Simulation summary

Crystal, Space group, Theory, Result
BBe2F2KO3, R-3c, r2SCAN meta-GGA, "unit cell volume (hexagonal axes, 54 atoms) 626.6 Å³; volume per atom 11.60 Å³"
Mn2O8TeZn2, C2/m, r2SCAN meta-GGA, unit cell volume (26 atoms) 300.8 Å³
Se6SnZr2, P-3m1, r2SCAN+D3(BJ), unit cell volume (Z = 1) 232.0 Å³
Nb4Mo2Co7, R3m, DFT (PBEsol), unit cell volume (hexagonal axes) 501.6 Å³; number of formula units Z 3; volume per atom 12.86 Å³
Ge2Mn2Th, I4/mmm, r2SCAN meta-GGA, unit cell volume 188.6 Å³; number of formula units Z 2
CsGaSe4Si, I-4, r2SCAN+rVV10, unit cell volume (Z = 2) 430.6 Å³
Sc3CNS, P-3m1, r2SCAN meta-GGA, unit cell volume (12 atoms) 167.0 Å³
Ga4NP3, P3m1, vdW-DF3-opt2, unit cell volume (8 atoms) 145.3 Å³